{"compound": "CsBa2Mn2F11", "space_group": "I4/mmm", "method": "r2SCAN+U", "2p orbital population per F atom (occupied states)": 5.7, "normalized first moment of the occupied F 2p projected density of states about the VBM [eV]": -3.68}
{"compound": "C14H12FeN2O6", "space_group": "C2/c", "method": "r2SCAN+rVV10", "2p orbital population per N atom (occupied states)": 3.2, "normalized first moment of the occupied N 2p projected density of states about the VBM [eV]": -6.06, "1s orbital population per H atom (occupied states)": 0.6, "normalized first moment of the occupied H 1s projected density of states about the VBM [eV]": -7.75, "3d orbital population per Fe atom (occupied states)": 6.1, "normalized first moment of the occupied Fe 3d projected density of states about the VBM [eV]": -3.20}
{"compound": "Ag6OF4", "space_group": "Cc", "method": "r²SCAN", "4d orbital population per Ag atom (occupied states)": 9.8, "normalized first moment of the occupied Ag 4d projected density of states about the VBM [eV]": -2.60, "2p orbital population per O atom (occupied states)": 5.0, "normalized first moment of the occupied O 2p projected density of states about the VBM [eV]": -3.14, "2p orbital population per F atom (occupied states)": 5.7, "normalized first moment of the occupied F 2p projected density of states about the VBM [eV]": -4.21}
{"compound": "LuRhPo", "space_group": "F-43m", "method": "r²SCAN", "6p orbital population per Po atom (occupied states)": 4.1, "occupied Po 6p band center relative to the Fermi level [eV]": -4.46}